Computed values

We ran r2SCAN on Hf5ZnIn4 (P4/mmm) and found that its electric field gradient V_zz at Zn is -4.02 ×10²¹ V/m², its asymmetry parameter of the electric field gradient at Zn is 0.00, its abs(C_Q) for Zn is 11.8 MHz and its maximum zinc nuclear quadrupole resonance (NQR) frequency is 3.55 MHz.
When Ti2CoIr2PdAl2 (No. 115) is calculated with r2SCAN, the electric field gradient V_zz at Ti is -0.32 ×10²¹ V/m², the asymmetry parameter of the electric field gradient at Ti is 0.23, the abs(C_Q) for Ti is 1.93 MHz, the maximum titanium nuclear quadrupole resonance (NQR) frequency is 0.412 MHz, the electric field gradient V_zz at Co is 0.31 ×10²¹ V/m² and the asymmetry parameter of the electric field gradient at Co is 0.00.
We ran r²SCAN+rVV10 on NaPbSI (R3m) and found that its electric field gradient V_zz at Na is 0.008 ×10²¹ V/m², its asymmetry parameter of the electric field gradient at Na is 0.00, its abs(C_Q) for Na is 0.021 MHz, its maximum sodium nuclear quadrupole resonance (NQR) frequency is 0.010 MHz, its electric field gradient V_zz at Pb is 1.98 ×10²¹ V/m² and its asymmetry parameter of the electric field gradient at Pb is 0.00.
When CdUO4 (Cmmm) is calculated with r2SCAN, the electric field gradient V_zz at Cd is 4.08 ×10²¹ V/m², the asymmetry parameter of the electric field gradient at Cd is 0.89, the electric field gradient V_zz at U is -75.8 ×10²¹ V/m² and the asymmetry parameter of the electric field gradient at U is 0.51.
We ran r²SCAN+rVV10 on NaZnInCl4 (No. 11) and found that its electric field gradient V_zz at Na is -0.43 ×10²¹ V/m², its asymmetry parameter of the electric field gradient at Na is 0.85, its abs(C_Q) for Na is 1.08 MHz, its maximum sodium nuclear quadrupole resonance (NQR) frequency is 0.600 MHz, its electric field gradient V_zz at Zn is -1.13 ×10²¹ V/m² and its asymmetry parameter of the electric field gradient at Zn is 0.65.
When LaPd5Si2 (No. 71) is calculated with r2SCAN, the electric field gradient V_zz at La is -5.60 ×10²¹ V/m², the asymmetry parameter of the electric field gradient at La is 0.35, the abs(C_Q) for La is 27.9 MHz, the maximum lanthanum nuclear quadrupole resonance (NQR) frequency is 5.91 MHz, the electric field gradient V_zz at Si is 2.98 ×10²¹ V/m² and the asymmetry parameter of the electric field gradient at Si is 0.25.
When FrBaSbS4 (No. 11) is calculated with r²SCAN+rVV10, the electric field gradient V_zz at Sb is 2.85 ×10²¹ V/m², the asymmetry parameter of the electric field gradient at Sb is 0.85, the abs(C_Q) for Sb is 37.5 MHz and the maximum antimony nuclear quadrupole resonance (NQR) frequency is 10.2 MHz.
When LuNiO3 (lutetium nickelate) (No. 74) is calculated with r²SCAN+U, the electric field gradient V_zz at Lu is -19.5 ×10²¹ V/m², the asymmetry parameter of the electric field gradient at Lu is 0.66, the abs(C_Q) for Lu is 1641 MHz, the maximum lutetium nuclear quadrupole resonance (NQR) frequency is 336 MHz, the electric field gradient V_zz at Ni is 1.68 ×10²¹ V/m² and the asymmetry parameter of the electric field gradient at Ni is 0.32.
We ran r2SCAN on Sc2PtZn2 (No. 65) and found that its electric field gradient V_zz at Sc is 1.98 ×10²¹ V/m², its asymmetry parameter of the electric field gradient at Sc is 0.51, its abs(C_Q) for Sc is 10.5 MHz, its maximum scandium nuclear quadrupole resonance (NQR) frequency is 2.19 MHz, its electric field gradient V_zz at Zn is 8.54 ×10²¹ V/m² and its asymmetry parameter of the electric field gradient at Zn is 0.12.
We ran r2SCAN on Sc2ZrAu6 (C2/m) and found that its electric field gradient V_zz at Sc is 0.82 ×10²¹ V/m², its asymmetry parameter of the electric field gradient at Sc is 0.41, its abs(C_Q) for Sc is 4.34 MHz, its maximum scandium nuclear quadrupole resonance (NQR) frequency is 0.913 MHz, its electric field gradient V_zz at Zr is 2.45 ×10²¹ V/m² and its asymmetry parameter of the electric field gradient at Zr is 0.94.
When Zr2NbIn (P4/mmm) is calculated with r2SCAN, the electric field gradient V_zz at Zr is 2.47 ×10²¹ V/m², the asymmetry parameter of the electric field gradient at Zr is 0.00, the abs(C_Q) for Zr is 10.5 MHz, the maximum zirconium nuclear quadrupole resonance (NQR) frequency is 3.16 MHz, the electric field gradient V_zz at Nb is 8.37 ×10²¹ V/m² and the asymmetry parameter of the electric field gradient at Nb is 0.00.
We ran r2SCAN on Pd8AuP2 (No. 12) and found that its electric field gradient V_zz at P is -1.84 ×10²¹ V/m² and its asymmetry parameter of the electric field gradient at P is 0.70.
We ran r2SCAN on V2NiGa (No. 71) and found that its electric field gradient V_zz at V is -1.31 ×10²¹ V/m², its asymmetry parameter of the electric field gradient at V is 0.22, its abs(C_Q) for V is 1.64 MHz, its maximum vanadium nuclear quadrupole resonance (NQR) frequency is 0.351 MHz, its electric field gradient V_zz at Ni is -3.71 ×10²¹ V/m² and its asymmetry parameter of the electric field gradient at Ni is 0.81.
We ran r²SCAN+rVV10 on RbAgThSe3 (No. 63) and found that its electric field gradient V_zz at Th is 12.0 ×10²¹ V/m², its asymmetry parameter of the electric field gradient at Th is 0.97, its abs(C_Q) for Th is 904 MHz and its maximum thorium nuclear quadrupole resonance (NQR) frequency is 240 MHz.
We ran r²SCAN+rVV10 on C12H13FO4 (No. 4) and found that its electric field gradient V_zz at F is 27.1 ×10²¹ V/m² and its asymmetry parameter of the electric field gradient at F is 0.20.
We ran r2SCAN on SrCa3Cu (No. 221) and found that its electric field gradient V_zz at Sr is 0.00 ×10²¹ V/m² and its electric field gradient V_zz at Cu is 0.00 ×10²¹ V/m².
We ran r2SCAN on Au8InAl2 (No. 12) and found that its electric field gradient V_zz at In is -7.71 ×10²¹ V/m², its asymmetry parameter of the electric field gradient at In is 0.39, its abs(C_Q) for In is 144 MHz, its maximum indium nuclear quadrupole resonance (NQR) frequency is 23.7 MHz, its electric field gradient V_zz at Al is -1.32 ×10²¹ V/m² and its asymmetry parameter of the electric field gradient at Al is 0.51.
When Sc2Rh4Ir2C (No. 139) is calculated with r2SCAN, the electric field gradient V_zz at Sc is 0.84 ×10²¹ V/m², the asymmetry parameter of the electric field gradient at Sc is 0.00, the abs(C_Q) for Sc is 4.44 MHz and the maximum scandium nuclear quadrupole resonance (NQR) frequency is 0.952 MHz.
When Mg14HfSn (No. 38) is calculated with r2SCAN, the electric field gradient V_zz at Hf is -3.24 ×10²¹ V/m², the asymmetry parameter of the electric field gradient at Hf is 0.16, the abs(C_Q) for Hf is 264 MHz, the maximum hafnium nuclear quadrupole resonance (NQR) frequency is 56.4 MHz, the electric field gradient V_zz at Sn is -17.0 ×10²¹ V/m² and the asymmetry parameter of the electric field gradient at Sn is 0.36.
We ran r2SCAN on LaNb2O6Cl (No. 62) and found that its electric field gradient V_zz at La is 9.04 ×10²¹ V/m², its asymmetry parameter of the electric field gradient at La is 0.75, its abs(C_Q) for La is 45.0 MHz, its maximum lanthanum nuclear quadrupole resonance (NQR) frequency is 9.06 MHz, its electric field gradient V_zz at Cl is -4.97 ×10²¹ V/m² and its asymmetry parameter of the electric field gradient at Cl is 0.61.
We ran r2SCAN on NiPdIn4 (I4/mcm) and found that its electric field gradient V_zz at Ni is -0.76 ×10²¹ V/m², its asymmetry parameter of the electric field gradient at Ni is 0.00, its abs(C_Q) for Ni is 2.97 MHz, its maximum nickel nuclear quadrupole resonance (NQR) frequency is 1.48 MHz, its electric field gradient V_zz at Pd is -3.09 ×10²¹ V/m² and its asymmetry parameter of the electric field gradient at Pd is 0.00.
We ran r²SCAN+rVV10 on TlSnBr2F (P21/m) and found that its electric field gradient V_zz at Tl is 4.46 ×10²¹ V/m², its asymmetry parameter of the electric field gradient at Tl is 0.87, its electric field gradient V_zz at Sn is -15.1 ×10²¹ V/m², its asymmetry parameter of the electric field gradient at Sn is 0.18, its electric field gradient V_zz at F is 8.41 ×10²¹ V/m² and its asymmetry parameter of the electric field gradient at F is 0.02.
When LaNiRhSbP (No. 129) is calculated with r2SCAN, the electric field gradient V_zz at La is 3.76 ×10²¹ V/m², the asymmetry parameter of the electric field gradient at La is 0.00, the abs(C_Q) for La is 18.7 MHz, the maximum lanthanum nuclear quadrupole resonance (NQR) frequency is 4.01 MHz, the electric field gradient V_zz at Ni is -1.35 ×10²¹ V/m² and the asymmetry parameter of the electric field gradient at Ni is 0.00.
We ran r2SCAN on UTl3 (Pm-3m) and found that its electric field gradient V_zz at Tl is 34.8 ×10²¹ V/m² and its asymmetry parameter of the electric field gradient at Tl is 0.01.